{"compound": "trigonal CsBaAcBr₆", "space_group": "P3̄1c, No. 163", "method": "r2SCAN+rVV10", "conventional cell volume (18 atoms) [Å³]": 829.4}
{"compound": "monoclinic FeCl₂", "space_group": "C2/m, No. 12", "method": "rVV10", "remark": "not the ground state", "unit-cell volume (Z = 2) [Å³]": 127.7}
{"compound": "orthorhombic Al₅As₄Sb", "space_group": "Imm2, No. 44", "method": "DFT-PBEsol", "cell volume V [Å³]": 480.0, "number of formula units Z": 2, "volume per atom [Å³]": 24.00}
{"compound": "tetragonal Ti₄Cu₃", "space_group": "I4/mmm, No. 139", "method": "SOGGA", "cell volume (14 atoms) [Å³]": 198.8}
{"compound": "trigonal InGa₃Sb₄", "space_group": "P3m1, No. 156", "method": "DFT-PBE", "conventional cell volume [Å³]": 255.4, "number of formula units Z": 1, "volume per atom [Å³]": 31.93}
{"compound": "trigonal W₂Ta", "space_group": "P3̄m1, No. 164", "method": "DFT-PBEsol", "unit cell volume (3 atoms) [Å³]": 48.62}
{"compound": "trigonal Ti₃TaSn₂", "space_group": "P3̄m1, No. 164", "method": "DFT-PBEsol", "cell volume [Å³]": 106.1, "number of formula units Z": 1}
{"compound": "triclinic Cs₂HgZn₂Cl₆", "space_group": "P1̄, No. 2", "method": "r2SCAN+rVV10", "volume of the unit cell (Z = 1) [Å³]": 369.0}
{"compound": "R-phase BiFeO₃", "method": "r2SCAN+U", "volume of the conventional unit cell (hexagonal axes, 30 atoms) [Å³]": 375.9}
{"compound": "monoclinic MgIn₂GeN₄", "space_group": "Pm, No. 6", "method": "SevenNet-0 (machine-learned potential)", "unit cell volume [Å³]": 114.0, "number of atoms in the cell": 8}
{"compound": "Pt3IrGe2Si2", "space_group": "Pm", "method": "PET-MAD-S 1.6 (machine-learned potential)", "unit cell volume [Å³]": 124.3, "number of formula units Z": 1, "volume per atom [Å³]": 15.54}
{"compound": "orthorhombic Mn₂FePb₃", "space_group": "Cmmm, No. 65", "method": "PET-OMat-S (machine-learned potential)", "unit-cell volume (Z = 2) [Å³]": 232.9, "volume per atom [Å³]": 19.41}
{"compound": "α-Zn₂V₂O₇", "method": "r2SCANh", "volume of the conventional unit cell [Å³]": 576.4, "number of formula units Z": 4, "volume per atom [Å³]": 13.10}
{"compound": "Ti21N23", "space_group": "P4/mmm", "method": "DFT-r2SCAN", "unit cell volume (44 atoms) [Å³]": 425.5}
{"compound": "vacancy-ordered double perovskite Cs2ZrBr6", "space_group": "Fm-3m", "method": "r2SCAN+rVV10", "cell volume V (36 atoms) [Å³]": 1254}
{"compound": "monoclinic MgSe", "space_group": "Cm, No. 8", "method": "DFT-PBEsol", "unit cell volume [Å³]": 313.9, "number of atoms in the cell": 12}
{"compound": "hexagonal CaIrSb", "space_group": "P6̄2m, No. 189", "method": "DFT-r2SCAN", "unit cell volume (Z = 3) [Å³]": 190.8}
{"compound": "monoclinic Cd₂Nb₂O₇", "space_group": "C2/m, No. 12", "method": "DFT-HSE06", "conventional cell volume [Å³]": 341.7, "number of atoms in the cell": 22}
{"compound": "YZr2Ni", "space_group": "P4mm", "method": "SCAN", "cell volume V (Z = 1) [Å³]": 86.36}
{"compound": "tetragonal La₂MnZnAs₂Se₂", "space_group": "P4̄m2, No. 115", "method": "DFT-PBEsol", "remark": "not the ground state", "unit cell volume [Å³]": 170.0, "number of atoms in the cell": 8}
{"compound": "rhombohedral LiAl₂SbO₆", "space_group": "R3, No. 146", "method": "DFT-r2SCAN", "cell volume V (hexagonal axes) [Å³]": 285.6, "number of atoms in the cell": 30}
{"compound": "trigonal HoH₃", "space_group": "P3̄c1, No. 165", "method": "DFT-r2SCAN", "conventional cell volume [Å³]": 222.2, "number of atoms in the cell": 24}
{"compound": "Zn₂SiO₄-III", "space_group": "Pnma, No. 62", "method": "DFT-r2SCAN", "unit-cell volume (Z = 4) [Å³]": 346.4, "volume per atom [Å³]": 12.37}
{"compound": "B1 YS", "method": "DFT-HSE06", "volume of the conventional unit cell [Å³]": 166.1, "number of atoms in the cell": 8, "volume per atom [Å³]": 20.77}